Simulation summary

Compound  Functional  Interface energy [J/m²]
AuIn2 on BAs(001)  DFT (r2SCAN)  0.58
W2B/ZnO (0001) stack  DFT (r2SCAN)  1.54
ScIr/AlGaN2 (000-1) stack  DFT (r2SCAN)  1.32
MoPt2Si3/AlGaSb2 (001) stack  DFT (r2SCAN)  0.51